According to r²SCAN, lithium metaborate (LiBO₂) (Cmc2₁, No. 36) has a net magnetic moment μ of 0.00 Bohr magnetons per atom.
According to r²SCAN, Fe₄NiP (Cmcm, No. 63) has a net magnetic moment μ of 1.78 Bohr magnetons per atom.
According to r²SCAN, Zr₂O₂SeS (P4mm, No. 99) has a net magnetic moment μ of 0.00 Bohr magnetons per atom.
According to r²SCAN, K₂P₃ (Fmmm, No. 69) has a net magnetic moment μ of 0.00 Bohr magnetons per atom.
At the HSE06 level, K₃Cu₂O₄ (Cmcm, No. 63) shows a net magnetic moment μ of 0.00 Bohr magnetons per atom.
At the r²SCAN level, LaPd₂Al₃ (P6/mmm, No. 191) shows a net magnetic moment μ of 0.00 Bohr magnetons per atom.
At the r²SCANh level, K₂Hg(NO₃)₄ (I-42m, No. 121) shows a net magnetic moment μ of 0.00 Bohr magnetons per atom.
At the r²SCAN level, Lu₂Ni₁₂Si₅ (R-3m, No. 166) shows a net magnetic moment μ of 0.00 Bohr magnetons per atom.
According to HSE06, K₄PtAu₂ (R-3m, No. 166) has a net magnetic moment μ of 0.00 Bohr magnetons per atom.
At the HSE06 level, RbTlPtO₂ (Imm2, No. 44) shows a net magnetic moment μ of 0.00 Bohr magnetons per atom.
At the r²SCAN+rVV10 level, Ca(SCN)Cl (Pnma) shows a net magnetic moment μ of 0.00 Bohr magnetons per atom.
At the r²SCAN+rVV10 level, Pb₃I₂Br₄ (P-3m1, No. 164) shows a net magnetic moment μ of 0.00 Bohr magnetons per atom.
According to r²SCAN, dolomite-type BaSn(BO₃)₂ has a net magnetic moment μ of 0.00 Bohr magnetons per atom.
According to r²SCAN, tungsten dioxide (WO₂) (P6₃/mmc, No. 194) has a net magnetic moment μ of 0.00 Bohr magnetons per atom.
At the HSE06+D3 level, SnP₂SeS₅ (P1, No. 1) shows a net magnetic moment μ of 0.00 Bohr magnetons per atom.
At the r²SCAN level, Mn5Co8Al3 (Pm-3m) shows a net magnetic moment μ of 1.25 Bohr magnetons per atom.
At the r²SCAN level, KV₄C₂O₃ (P6₃/mmc, No. 194) shows a net magnetic moment μ of 0.00 Bohr magnetons per atom.
According to GGA-PBEsol, LiTbMgHg₄ (I-4m2, No. 119) (remark: 4f moments left out) has a net magnetic moment μ of 0.00 Bohr magnetons per atom.
At the r²SCAN+rVV10 level, NaCuHfSe₃ (Cmcm, No. 63) shows a net magnetic moment μ of 0.00 Bohr magnetons per atom.
At the r²SCAN level, Li2Mo2O7 (C2) shows a net magnetic moment μ of 0.00 Bohr magnetons per atom.
According to GGA-PBEsol, BaMg2Cd2Te5 (P-4m2) has a net magnetic moment μ of 0.00 Bohr magnetons per atom.
According to r²SCAN, Co₃H (P6₃22, No. 182) has a net magnetic moment μ of 1.26 Bohr magnetons per atom.
According to r²SCAN, Ba₂CdSb₂ (Ibam, No. 72) has a net magnetic moment μ of 0.00 Bohr magnetons per atom.
At the r²SCAN level, Ta2CS (P63/mmc) shows a net magnetic moment μ of 0.00 Bohr magnetons per atom.
According to r²SCAN, BaCdAs (C2/m) has a net magnetic moment μ of 0.00 Bohr magnetons per atom.
At the r²SCAN+U level, BaLaFe₃O₇ (Cmm2, No. 35) shows a net magnetic moment μ of 0.00 Bohr magnetons per atom.
At the r²SCAN level, ThAu₂P₂ (P-3m1, No. 164) shows a net magnetic moment μ of 0.00 Bohr magnetons per atom.
According to r²SCAN+rVV10, PdS2Br6 (P-1) has a net magnetic moment μ of 0.00 Bohr magnetons per atom.
According to r²SCAN, Hg₂Cd (P6/mmm, No. 191) has a net magnetic moment μ of 0.00 Bohr magnetons per atom.
At the r²SCAN+rVV10 level, Lu₂IrAu (P4/mmm, No. 123) shows a net magnetic moment μ of 0.00 Bohr magnetons per atom.
At the r²SCAN+rVV10 level, LuFeI (P-3m1, No. 164) (remark: the magnetic order is undecided) shows a net magnetic moment μ of 0.40 Bohr magnetons per atom.
At the r²SCAN+D4 level, P₄S₆I₂ (P1, No. 1) shows a net magnetic moment μ of 0.00 Bohr magnetons per atom.